- La<sub>2</sub>CoIr (Amm2, #38): r2SCAN meta-GGA stiffness matrix element C<sub>44</sub> 25.3 GPa, stiffness matrix element C<sub>55</sub> 25.4 GPa, stiffness matrix element C<sub>66</sub> 18.6 GPa
- LaFe2Ga8 (Pbam): r2SCAN meta-GGA formation enthalpy -0.3 eV atom⁻¹
- LaCuO3 (R-3c): r2SCAN+U largest altermagnetic band splitting 0.17 eV, average altermagnetic spin splitting 0.031 eV, energy gain of the most stable altermagnetic configuration over the lowest non-altermagnetic one 130.1 meV per magnetic atom
- Nd<sub>2</sub>MoO<sub>4</sub>(SeO<sub>3</sub>)<sub>2</sub> (P-1, #2): r2SCAN meta-GGA (remark: without LO-TO splitting) highest phonon wavenumber at q = 0 (without LO–TO splitting) 936 1/cm
- glassy Ge<sub>22.22</sub>Sb<sub>22.22</sub>Te<sub>11.11</sub>Se<sub>44.44</sub>: r2SCAN+rVV10 (remark: a learned potential made the glass; its conductivities tend to be high) Cahill–Pohl κ<sub>min</sub> at 300 K 0.27 W/(m K), high-temperature minimum thermal conductivity (Cahill model) 0.27 W/(m K), P-wave velocity V<sub>P</sub> 2.29 km/s, v<sub>T</sub> 1.23 km/s
- monoclinic Ag<sub>2</sub>HgS<sub>2</sub>SnTe<sub>2</sub> (C2, no. 5): r2SCAN+rVV10 inverse volume compressibility 42.9 GPa
- P63/mcm Zr5Al3C(10-10) on Cmcm InVO4(001): r2SCAN+rVV10 shortest interfacial contact distance 1.87 Å, potential step due to the interface dipole 0.845 eV
- ordered Mg<sub>0.2</sub>Zn<sub>0.8</sub>Te<sub>0.8</sub>S<sub>0.2</sub> (I-4, #82): HSE06 hybrid DFT (remark: without LO-TO splitting) highest phonon wavenumber at q = 0 (without LO–TO splitting) 275 1/cm